NiYP (P6₃/mmc) by DFT (r2SCAN) → net magnetic moment 0.00 μB/formula unit
InNaTe₂ (I4/mcm) by r2SCAN+rVV10 → net moment 0.00 μB/formula unit
CuMnCr₁₀ (C2/m) by DFT (r2SCAN) (remark: doubtful; another spin order may be lower) → net magnetic moment 3.96 μB/formula unit
V4AlC3 MAX phase (P63/mmc) by DFT (r2SCAN) → net magnetic moment 0.00 μB per formula unit
GeVO4 (Cmmm) by r2SCAN+U → magnetic moment per formula unit 0.00 μB
Ni₃Co₂Cu (C2/m) by DFT (PBEsol) (remark: another spin order may be lower) → total spin moment 5.07 μB/formula unit
3C-SiC (F-43m) by DFT (r2SCAN) → magnetic moment per formula unit 0.00 μB
AgPd3O4 (Pm-3n) by DFT (r2SCAN) → total spin moment per formula unit 0.44 μB